First-principles data

According to PBEsol+DMFT, NbS6TiV (R3) (on the lattice of VHfNbS6) has an electronic specific heat coefficient of 48.519 mJ/(mol K²).
At the r²SCAN level, BiMgO6Rh2 (R3) shows a ΔE_hull of 91 meV/atom, a cohesion energy of 4.55 eV atom⁻¹, a density of states at the Fermi level of 0.43 per eV per atom, an unrenormalized Sommerfeld coefficient γ0 of 10.1 mJ/(mol K²), a D_calc of 7.78 g/cm3 and a spin-orbit-corrected formation energy per atom of -1.312 eV atom⁻¹.